{"compound": "La3TiBi5", "space_group": "P63/mcm", "method": "r²SCAN+rVV10", "mean Bader charge (La) [e]": 1.43, "mean Bader charge (Ti) [e]": 1.18, "mean Bader charge (Bi) [e]": -1.10}
{"compound": "PaVO4F", "space_group": "C2/m", "method": "r²SCAN", "sizes of spin moments (with spin-orbit coupling, V) [μB]": 0.63}
{"compound": "RuGe", "space_group": "Pm-3m", "system": "(100) surface", "method": "r²SCAN", "work function [eV]": 4.60}
{"compound": "InSbSe", "space_group": "P-3m1", "method": "r²SCAN+rVV10", "shear modulus [GPa]": 15, "Young's modulus [GPa]": 37}